Computed values

crystal & symmetry & functional & remark & result \\
\hline
pyroxene NaGe$_{2}$VO$_{6}$ & - & DFT (r2SCAN) & without scattering by spins & κ$_{lat}$ along the a axis at 300 K from the phonon Boltzmann equation in r2SCAN 4.11 W/(m·K); lattice contribution to the thermal conductivity along b at 300 K (Boltzmann transport, r2SCAN meta-GGA) 4.40 W/(m·K); c-axis lattice thermal conductivity at 300 K from the Boltzmann transport equation with r2SCAN 6.01 W/(m·K); directionally averaged lattice thermal conductivity κ$_{l}$ at 300 K for a monoisotopic composition (Peierls–Boltzmann equation, r2SCAN) 4.84 W/(m·K); largest principal value of the r2SCAN BTE lattice thermal conductivity tensor at 300 K 6.01 W/(m·K) \\
DyOSi$_{3}$ & P2$_{1}$/m & r2SCAN+rVV10 & - & κ$_{lat}$ along the a axis at 300 K from the phonon Boltzmann equation in r2SCAN 10.76 W/(m·K); lattice contribution to the thermal conductivity along b at 300 K (Boltzmann transport, r2SCAN meta-GGA) 18.92 W/(m·K); c-axis lattice thermal conductivity at 300 K from the Boltzmann transport equation with r2SCAN 2.46 W/(m·K); thermal-conductivity-weighted median phonon mean free path at 300 K from r2SCAN BTE calculations 41.9 nm; directionally averaged lattice thermal conductivity κ$_{l}$ at 300 K for a monoisotopic composition (Peierls–Boltzmann equation, r2SCAN) 10.82 W/(m·K); four-phonon scattering fraction for heat-carrying modes at 300 K from the Boltzmann transport equation with r2SCAN 5.6 % \\
Mg$_{2}$K$_{2}$Si$_{2}$O$_{7}$ & P$\bar{3}$1m & DFT (r2SCAN) & - & κ$_{lat}$ along the a axis at 300 K from the phonon Boltzmann equation in r2SCAN 6.01 W/(m·K); lattice contribution to the thermal conductivity along b at 300 K (Boltzmann transport, r2SCAN meta-GGA) 6.01 W/(m·K); c-axis lattice thermal conductivity at 300 K from the Boltzmann transport equation with r2SCAN 8.91 W/(m·K); thermal-conductivity-weighted median phonon mean free path at 300 K from r2SCAN BTE calculations 20.8 nm; directionally averaged lattice thermal conductivity κ$_{l}$ at 300 K for a monoisotopic composition (Peierls–Boltzmann equation, r2SCAN) 7.07 W/(m·K); four-phonon scattering fraction for heat-carrying modes at 300 K from the Boltzmann transport equation with r2SCAN 8.1 % \\
K3BAs2 & C2/c & DFT (r2SCAN) & - & κ$_{lat}$ along the a axis at 300 K from the phonon Boltzmann equation in r2SCAN 0.76 W/(m·K); lattice contribution to the thermal conductivity along b at 300 K (Boltzmann transport, r2SCAN meta-GGA) 0.56 W/(m·K); c-axis lattice thermal conductivity at 300 K from the Boltzmann transport equation with r2SCAN 0.83 W/(m·K); thermal-conductivity-weighted median phonon mean free path at 300 K from r2SCAN BTE calculations 11.8 nm; directionally averaged lattice thermal conductivity κ$_{l}$ at 300 K for a monoisotopic composition (Peierls–Boltzmann equation, r2SCAN) 0.70 W/(m·K); four-phonon scattering fraction for heat-carrying modes at 300 K from the Boltzmann transport equation with r2SCAN 20.4 % \\
ordered Sr$_{0.5}$Ca$_{0.5}$O & P4/mmm & DFT (r2SCAN) & - & κ$_{lat}$ along the a axis at 300 K from the phonon Boltzmann equation in r2SCAN 7.06 W/(m·K); lattice contribution to the thermal conductivity along b at 300 K (Boltzmann transport, r2SCAN meta-GGA) 7.06 W/(m·K); c-axis lattice thermal conductivity at 300 K from the Boltzmann transport equation with r2SCAN 6.28 W/(m·K); thermal-conductivity-weighted median phonon mean free path at 300 K from r2SCAN BTE calculations 31.6 nm; directionally averaged lattice thermal conductivity κ$_{l}$ at 300 K for a monoisotopic composition (Peierls–Boltzmann equation, r2SCAN) 6.83 W/(m·K); four-phonon scattering fraction for heat-carrying modes at 300 K from the Boltzmann transport equation with r2SCAN 16.0 % \\
PtLa$_{2}$CaO$_{6}$ & P2$_{1}$/c & DFT (r2SCAN) & - & κ$_{lat}$ along the a axis at 300 K from the phonon Boltzmann equation in r2SCAN 3.51 W/(m·K); lattice contribution to the thermal conductivity along b at 300 K (Boltzmann transport, r2SCAN meta-GGA) 3.26 W/(m·K); c-axis lattice thermal conductivity at 300 K from the Boltzmann transport equation with r2SCAN 3.39 W/(m·K); thermal-conductivity-weighted median phonon mean free path at 300 K from r2SCAN BTE calculations 33.3 nm; directionally averaged lattice thermal conductivity κ$_{l}$ at 300 K for a monoisotopic composition (Peierls–Boltzmann equation, r2SCAN) 3.39 W/(m·K); four-phonon scattering fraction for heat-carrying modes at 300 K from the Boltzmann transport equation with r2SCAN 9.6 % \\